First-principles data

With DFT-LDA, we obtain for HfTa2C3 (space group P-3m1) a unit cell volume of 156.0 Å³ and a number of atoms in the cell of 12.
With r2SCAN meta-GGA, we obtain for Li2Cd2O3 (space group R-3m) a unit cell volume (hexagonal axes) of 229.9 Å³ and a number of formula units Z of 3.